First-principles data

1. Pd3Sc2S6 (C2/m): HSE06 with spin-orbit coupling calculated band-gap energy 0.85 eV
2. YCm4N5 (I4/m): r2SCAN meta-GGA number of electrons in occupied 2p states per N atom 4.0, occupied N 2p band center relative to the Fermi level -2.82 eV
3. InGa4Sb5 (I-4), Si substituting for Ga, 1 in 12: r2SCAN meta-GGA cell length a 9.843 Å, c-axis lattice parameter 6.240 Å, mean dopant-site bond length (CN = 4) 2.634 Å, per-atom volume change ΔV/V0 0.761 %
4. PuHgInSb (Pmmm): r2SCAN+rVV10 NN Hg–In separation 3.16 Å, NN Pu–Sb separation 3.16 Å
5. Sc4Bi2N (I4/mmm): r2SCAN meta-GGA ε1 at 633 nm 4.2, ε2 at 633 nm 7.5
6. K2AuInCl6 (P1): r2SCAN+rVV10 effective hole mass 21° away from the [01−1] direction 4.2 m_0, hole effective mass mh* at 10° from the (100) normal 5.1 m_0, effective hole mass 21° away from the [011] direction 9.7 m_0
7. Ru3Ag2Co7 (P3m1): SCAN+rVV10 (remark: doubtful: it includes the strain energy of another functional's geometry) enthalpy of formation 0.24 eV atom⁻¹
8. Rb8Fe2O7 (P2_1/c): r2SCAN+U and HSE06 ωLO,max 643 1/cm